- CsCo4Cl8 (P3): r2SCAN+U+rVV10 mean electron mass 1.70 m_e
- ZnNi9O10 (P-1): r2SCAN+U mean electron mass 0.34 m_e
- PbHg2S3 (P3m1): PBEsol mean electron mass 0.15 m_e
- orthorhombic C6H6N4NiS2 (P212121, orthorhombic): r2SCAN+rVV10 mean electron mass 36.00 m_e
- orthorhombic Sc3InAl2N6 (Pmmm, orthorhombic): r2SCAN mean electron mass 0.32 m_e
- tetragonal AgAlGeS4 (I-4, tetragonal): LDA mean electron mass 0.62 m_e
- monoclinic KNa3Au2Sb2 (Pm, monoclinic): r2SCAN+rVV10 mean electron mass 0.23 m_e
- orthorhombic Sc2SeS2 (Fdd2, orthorhombic): PBEsol (remark: doubtful) mean electron mass 0.39 m_e
- triclinic Li3MnAl2O6 (P-1, triclinic): r2SCAN+U mean electron mass 3.90 m_e
- monoclinic (NH3OH)Cl (P21/c, monoclinic): r2SCAN+rVV10 mean electron mass 0.74 m_e
- monoclinic Ba2YCu5S6 (C2/m, monoclinic): r2SCAN mean electron mass 0.74 m_e
- tetragonal Mg2Zn2SSe3 (P-421m, tetragonal), SL with (m, n) = (2, 2): PBEsol mean electron mass 0.16 m_e
- cubic CaHe2TiF6 (Fm-3m, cubic): r2SCAN (remark: doubtful) mean electron mass 4.85 m_e
- rhombohedral LiScSn2O6 (R3, rhombohedral): r2SCAN mean electron mass 0.42 m_e
- rhombohedral Pb2Cd3STe4 (R3m, rhombohedral): rMS-RPBEl mean electron mass 0.20 m_e
- SnBr2I2 (C2/c), at 0.5 GPa: r2SCAN+D3(BJ) (remark: doubtful) mean electron mass 0.82 m_e
- Cu2HfSe3 (C2/m): PBEsol mean electron mass 0.88 m_e
- orthorhombic Gd2(CN2)NCl (Cmmm, orthorhombic): r2SCAN mean electron mass 1.00 m_e
- eldfellite (sodium iron(III) sulfate): r2SCAN+U mean electron mass 49.00 m_e
- triclinic Li3Ni5OF11 (P1, triclinic): r2SCAN+U mean electron mass 34.00 m_e
- orthorhombic RbLiZnTeS (C2221, orthorhombic): r2SCAN mean electron mass 0.24 m_e
- Al6Te2Se3S (P3m1), -2% biaxial strain in the (0001) plane: TM mean electron mass 0.51 m_e
- monoclinic AgAs2 (P21/c, monoclinic): HSE06 mean electron mass 0.20 m_e
- monoclinic Cs2SrCd2S4 (C2/m, monoclinic): r2SCAN+rVV10 mean electron mass 0.32 m_e